DFT results

r2SCAN run on TiNiIrGa (F-43m) finished: valence-band separation E_v1 − E_v2 within the VBM spin channel = 0.00 eV
r2SCAN run on Na3Np2MoN6 (C2/m) finished: valence-band separation E_v1 − E_v2 within the VBM spin channel = 0.09 eV
r2SCAN+rVV10 run on Gd3CBr5 (P-1) finished: valence-band separation E_v1 − E_v2 within the VBM spin channel = 1.26 eV
r2SCAN+U run on Ra3Fe2O8 (R-3m) finished: valence-band separation E_v1 − E_v2 within the VBM spin channel = 1.10 eV
r2SCAN+U run on radium cobalt fluoride RaCoF6 (P-1) finished: valence-band separation E_v1 − E_v2 within the VBM spin channel = 0.00 eV
r2SCAN+U run on thallium manganese fluoride Tl2MnF6 (Fm-3m) finished: valence-band separation E_v1 − E_v2 within the VBM spin channel = 0.00 eV
r2SCAN+U run on Sr2FeTeO6 (P-1) finished: valence-band separation E_v1 − E_v2 within the VBM spin channel = 1.36 eV
r2SCAN run on LiLa2OsO6 (P21/c) finished: valence-band separation E_v1 − E_v2 within the VBM spin channel = 0.07 eV
r2SCAN+rVV10 run on strontium indium selenide Sr5InSe6 (C2/m) finished: valence-band separation E_v1 − E_v2 within the VBM spin channel = 1.32 eV
r2SCAN run on calcium palladium neptunium oxide CaPdNpO6 (P-31c) finished: valence-band separation E_v1 − E_v2 within the VBM spin channel = 0.00 eV, ΔE to VB top of opposite spin = 0.22 eV
r2SCAN+U run on chromium antimonate (CrSbO4) (P2_1/c) finished: valence-band separation E_v1 − E_v2 within the VBM spin channel = 0.00 eV
r2SCAN+rVV10 run on rubidium neptunium tin selenide Rb2NpSnSe4 (P2/m) finished: valence-band separation E_v1 − E_v2 within the VBM spin channel = 0.40 eV
r2SCAN+U+rVV10 run on francium vanadium chloride Fr2VCl5 (P4/mmm) finished: valence-band separation E_v1 − E_v2 within the VBM spin channel = 0.00 eV
r2SCAN+U run on sodium uranium iodide NaUI6 (C2) finished: valence-band separation E_v1 − E_v2 within the VBM spin channel = 0.03 eV